IrAsTe (P213)
functional: r²SCAN
shear modulus: 102 GPa
elastic modulus: 251 GPa

ordered SrAuP0.5As0.5 (P-6m2)
functional: r²SCAN
heat of formation: -1.1 eV/atom

ScTiAg2 (Pmma)
functional: r²SCAN
DOS within ~0.2 eV of E_F: 0.859 states/eV per atom
spin polarization near the Fermi level: 12.20 %
largest local spin magnetic moment μ_spin: 0.977 μB

Sc4Ni2PdIn (R-3m)
functional: r²SCAN
magnitude of the Pd quadrupole coupling constant: 33.3 MHz
maximum palladium nuclear quadrupole resonance (NQR) frequency: 9.99 MHz
principal EFG component V_zz at the In site: -3.27 ×10²¹ V/m²
(V_xx − V_yy)/V_zz at the In site: 0.00
magnitude of the In quadrupole coupling constant: 61.1 MHz
maximum indium nuclear quadrupole resonance (NQR) frequency: 10.2 MHz

Li2CN2 (lithium cyanamide) (I4/mmm), praseodymium incorporated on the lithium sublattice
functional: r2SCAN with HSE06 band edges
ZPL energy for hole capture by the +1 charge state: 2.55 eV
E_rel (h⁺ capture at q = +1): 0.88 eV
average phonon energy ⟨ħω⟩ for hole trapping at a defect of charge +1: 77 meV
classical barrier for nonradiative hole capture in charge state +1: 0.80 eV
peak emission energy E_em for hole capture at charge +1 (if radiative): 1.68 eV
spectral width of the emission at room temperature (h⁺ capture, initial q = +1): 0.64 eV

Ba7Sb3O2 (I4/mmm)
functional: r2SCAN+rVV10
imaginary part of the dielectric constant due to interband transitions at 0.5 eV: 12
imaginary part of the dielectric constant due to interband transitions at 0.75 eV: 5.2
imaginary part of the dielectric constant due to interband transitions at 1 eV: 1.9
imaginary part of the dielectric constant due to interband transitions at 1.25 eV: 0.85
imaginary part of the dielectric constant due to interband transitions at 1.5 eV: 0.72
imaginary part of the dielectric constant due to interband transitions at 2 eV: 3.7

MnIn(BO3)2 (P-1)
functional: r2SCAN+U
magnitude of the In quadrupole coupling constant: 187 MHz
maximum indium nuclear quadrupole resonance (NQR) frequency: 31.1 MHz
principal EFG component V_zz at the B site: 2.75 ×10²¹ V/m²
(V_xx − V_yy)/V_zz at the B site: 0.17
magnitude of the B quadrupole coupling constant: 2.70 MHz
maximum boron nuclear quadrupole resonance (NQR) frequency: 1.36 MHz

PbLuAuS3 (Cmcm)
functional: r²SCAN
heat of formation: -1.2 eV/atom